DFT results

| Compound | Symmetry | experimental value | Functional | Result |
|---|---|---|---|---|
| ScCoIn$_{5}$ | P4/mmm | - | r2SCAN | elastic stiffness constant C$_{11}$ 140 GPa; elastic stiffness constant C$_{12}$ 44.7 GPa; elastic stiffness constant C$_{13}$ 55.8 GPa; elastic stiffness constant C$_{33}$ 133 GPa; elastic stiffness constant C$_{44}$ 33.4 GPa; elastic stiffness constant C$_{66}$ 39.8 GPa |
| V$_{2}$Mn$_{3}$ | I4/mmm | - | r2SCAN | elastic stiffness constant C$_{11}$ 192 GPa; elastic stiffness constant C$_{12}$ 48.9 GPa; elastic stiffness constant C$_{13}$ 35.1 GPa; elastic stiffness constant C$_{33}$ 256 GPa; elastic stiffness constant C$_{44}$ 71.7 GPa; elastic stiffness constant C$_{66}$ 87.3 GPa |
| SrHfS$_{3}$ | C2/m | - | r2SCAN | elastic stiffness constant C$_{46}$ 0.1 GPa |
| CaPdPtIn$_{5}$ | Imm2 | - | r2SCAN | elastic stiffness constant C$_{44}$ 32.0 GPa; elastic stiffness constant C$_{55}$ 23.9 GPa; elastic stiffness constant C$_{66}$ 33.0 GPa |
| IrPd$_{3}$As$_{8}$ | R$\bar{3}$ | - | r2SCAN | elastic stiffness constant C$_{11}$ 202 GPa; elastic stiffness constant C$_{12}$ 94.1 GPa; elastic stiffness constant C$_{13}$ 101 GPa; elastic stiffness constant C$_{33}$ 191 GPa; elastic stiffness constant C$_{44}$ 73.5 GPa; elastic stiffness constant C$_{14}$ 20.1 GPa |
| BaMg$_{10}$Au$_{2}$ | Fmmm | - | r2SCAN | elastic stiffness constant C$_{11}$ 70.1 GPa; elastic stiffness constant C$_{12}$ 30.7 GPa; elastic stiffness constant C$_{13}$ 24.8 GPa; elastic stiffness constant C$_{22}$ 72.7 GPa; elastic stiffness constant C$_{23}$ 36.2 GPa; elastic stiffness constant C$_{33}$ 59.6 GPa |
| NiAgZn$_{4}$ | C2/m | - | r2SCAN | elastic stiffness constant C$_{11}$ 161 GPa; elastic stiffness constant C$_{12}$ 99.3 GPa; elastic stiffness constant C$_{13}$ 83.3 GPa; elastic stiffness constant C$_{22}$ 146 GPa; elastic stiffness constant C$_{23}$ 112 GPa; elastic stiffness constant C$_{33}$ 152 GPa |
| Ba2ScGaSe5 | Cmc21 | - | r²SCAN+rVV10 | elastic stiffness constant C$_{44}$ 16.4 GPa; elastic stiffness constant C$_{55}$ 37.2 GPa; elastic stiffness constant C$_{66}$ 28.3 GPa |
| CsTiCl$_{3}$ | C2/m | - | r²SCAN+U+rVV10 | elastic stiffness constant C$_{46}$ 0.0 GPa |
| Y$_{7}$Ir$_{2}$Te$_{2}$ | Imm2 | - | r2SCAN | elastic stiffness constant C$_{44}$ 25.6 GPa; elastic stiffness constant C$_{55}$ 37.7 GPa; elastic stiffness constant C$_{66}$ 44.1 GPa |
| Cs$_{2}$PaF$_{7}$ | C2/c | - | r2SCAN | elastic stiffness constant C$_{44}$ 10.3 GPa; elastic stiffness constant C$_{55}$ 19.7 GPa; elastic stiffness constant C$_{66}$ 9.6 GPa; elastic stiffness constant C$_{15}$ -4.2 GPa; elastic stiffness constant C$_{25}$ 4.9 GPa; elastic stiffness constant C$_{35}$ -3.5 GPa |
| Ge5SeS4 | C2/m | - | r2SCAN | elastic stiffness constant C$_{11}$ 110 GPa; elastic stiffness constant C$_{12}$ 43.2 GPa; elastic stiffness constant C$_{13}$ 20.7 GPa; elastic stiffness constant C$_{22}$ 112 GPa; elastic stiffness constant C$_{23}$ 10.1 GPa; elastic stiffness constant C$_{33}$ 115 GPa |
| Ag$_{2}$InGaS$_{4}$ | I$\bar{4}$ | - | r2SCAN | elastic stiffness constant C$_{16}$ 0.3 GPa |
| La$_{4}$CNF$_{2}$ | P2/m | - | r2SCAN | elastic stiffness constant C$_{46}$ 14.7 GPa |
| CaAu$_{2}$SnGe | P4/nmm | - | r2SCAN | elastic stiffness constant C$_{11}$ 102 GPa; elastic stiffness constant C$_{12}$ 51.3 GPa; elastic stiffness constant C$_{13}$ 71.5 GPa; elastic stiffness constant C$_{33}$ 120 GPa; elastic stiffness constant C$_{44}$ 17.7 GPa; elastic stiffness constant C$_{66}$ 18.9 GPa |
| cubic ZnS | - | C11 104.6 GPa (zincblende, 300 K), C12 65 GPa (sphalerite, single crystal, 298 K), C44 43.6 GPa (cubic, single crystal) | r2SCAN | elastic stiffness constant C$_{11}$ 107 GPa; elastic stiffness constant C$_{12}$ 64.1 GPa; elastic stiffness constant C$_{44}$ 50.1 GPa |
| CuY2B4O10 | P2_1/c | - | r2SCAN | elastic stiffness constant C$_{44}$ 125 GPa; elastic stiffness constant C$_{55}$ 112 GPa; elastic stiffness constant C$_{66}$ 98.1 GPa; elastic stiffness constant C$_{15}$ -8.7 GPa; elastic stiffness constant C$_{25}$ -2.0 GPa; elastic stiffness constant C$_{35}$ 3.1 GPa |
| Sr$_{3}$Pd | Cmcm | - | r²SCAN+rVV10 | elastic stiffness constant C$_{11}$ 44.2 GPa; elastic stiffness constant C$_{12}$ 14.0 GPa; elastic stiffness constant C$_{13}$ 16.9 GPa; elastic stiffness constant C$_{22}$ 31.3 GPa; elastic stiffness constant C$_{23}$ 9.0 GPa; elastic stiffness constant C$_{33}$ 28.9 GPa |
| BaBAsS$_{4}$ | Pnma | - | r²SCAN+rVV10 | elastic stiffness constant C$_{11}$ 41.6 GPa; elastic stiffness constant C$_{12}$ 11.2 GPa; elastic stiffness constant C$_{13}$ 16.6 GPa; elastic stiffness constant C$_{22}$ 136 GPa; elastic stiffness constant C$_{23}$ 14.9 GPa; elastic stiffness constant C$_{33}$ 53.4 GPa |
| Ca$_{3}$HfZr$_{2}$As$_{6}$ | C2/m | - | r2SCAN | elastic stiffness constant C$_{11}$ 146 GPa; elastic stiffness constant C$_{12}$ 38.0 GPa; elastic stiffness constant C$_{13}$ 48.7 GPa; elastic stiffness constant C$_{22}$ 147 GPa; elastic stiffness constant C$_{23}$ 49.0 GPa; elastic stiffness constant C$_{33}$ 132 GPa |
| La$_{5}$Ge$_{2}$Bi | I4/mcm | - | r2SCAN | elastic stiffness constant C$_{11}$ 89.5 GPa; elastic stiffness constant C$_{12}$ 30.7 GPa; elastic stiffness constant C$_{13}$ 33.0 GPa; elastic stiffness constant C$_{33}$ 65.5 GPa; elastic stiffness constant C$_{44}$ 27.9 GPa; elastic stiffness constant C$_{66}$ 28.2 GPa |
| NaSr$_{2}$IO$_{6}$ | P2$_{1}$/c | - | r2SCAN | elastic stiffness constant C$_{44}$ 53.4 GPa; elastic stiffness constant C$_{55}$ 50.1 GPa; elastic stiffness constant C$_{66}$ 49.3 GPa; elastic stiffness constant C$_{15}$ -1.0 GPa; elastic stiffness constant C$_{25}$ 7.5 GPa; elastic stiffness constant C$_{35}$ -7.7 GPa |
| NiSnSb | Pmn2$_{1}$ | - | r2SCAN | elastic stiffness constant C$_{11}$ 99.4 GPa; elastic stiffness constant C$_{12}$ 101 GPa; elastic stiffness constant C$_{13}$ 51.3 GPa; elastic stiffness constant C$_{22}$ 118 GPa; elastic stiffness constant C$_{23}$ 60.4 GPa; elastic stiffness constant C$_{33}$ 194 GPa |
| C$_{20}$H$_{16}$Cd$_{2}$N$_{10}$O$_{16}$ | P$\bar{1}$ | - | r²SCAN+rVV10 | elastic stiffness constant C$_{11}$ 32.6 GPa; elastic stiffness constant C$_{12}$ 25.5 GPa; elastic stiffness constant C$_{13}$ 16.5 GPa; elastic stiffness constant C$_{22}$ 38.7 GPa; elastic stiffness constant C$_{23}$ 22.2 GPa; elastic stiffness constant C$_{33}$ 60.3 GPa |
| TiAl | Pnma | - | r2SCAN | elastic stiffness constant C$_{11}$ 217 GPa; elastic stiffness constant C$_{12}$ 94.1 GPa; elastic stiffness constant C$_{13}$ 18.6 GPa; elastic stiffness constant C$_{22}$ 219 GPa; elastic stiffness constant C$_{23}$ 39.4 GPa; elastic stiffness constant C$_{33}$ 299 GPa |
| VN2F4 | P2/m | - | r²SCAN+U+rVV10 | elastic stiffness constant C$_{46}$ 2.7 GPa |
| NbRu2Au | P4/mmm | - | r2SCAN | elastic stiffness constant C$_{11}$ 419 GPa; elastic stiffness constant C$_{12}$ 158 GPa; elastic stiffness constant C$_{13}$ 210 GPa; elastic stiffness constant C$_{33}$ 381 GPa; elastic stiffness constant C$_{44}$ 194 GPa; elastic stiffness constant C$_{66}$ 171 GPa |
| CsCd(SCN)$_{3}$ | P2$_{1}$/c | - | r2SCAN | elastic stiffness constant C$_{46}$ -0.2 GPa |
| ZnFeP$_{2}$O$_{7}$ | P$\bar{1}$ | - | r²SCAN+U | elastic stiffness constant C$_{45}$ -8.2 GPa; elastic stiffness constant C$_{46}$ -1.0 GPa; elastic stiffness constant C$_{56}$ -1.7 GPa |
| anti-B-sesquioxide-type Mg$_{3}$N$_{2}$ | - | - | r2SCAN | elastic stiffness constant C$_{44}$ 36.1 GPa; elastic stiffness constant C$_{55}$ 79.8 GPa; elastic stiffness constant C$_{66}$ 125 GPa; elastic stiffness constant C$_{15}$ 5.4 GPa; elastic stiffness constant C$_{25}$ 9.1 GPa; elastic stiffness constant C$_{35}$ -4.8 GPa |
| Lu3Ni6Si2 | Im-3m | - | r2SCAN | elastic stiffness constant C$_{11}$ 224 GPa; elastic stiffness constant C$_{12}$ 97.4 GPa; elastic stiffness constant C$_{44}$ 99.6 GPa |
| NbRh$_{2}$Al$_{3}$ | P4/mmm | - | r2SCAN | elastic stiffness constant C$_{11}$ 317 GPa; elastic stiffness constant C$_{12}$ 124 GPa; elastic stiffness constant C$_{13}$ 137 GPa; elastic stiffness constant C$_{33}$ 262 GPa; elastic stiffness constant C$_{44}$ 128 GPa; elastic stiffness constant C$_{66}$ 81.0 GPa |